With r²SCAN, we obtain for CuAl₂Se₃Br₂ (#164) (element: Se) a mean screening shift of Se 3d5/2 of 0.68 eV.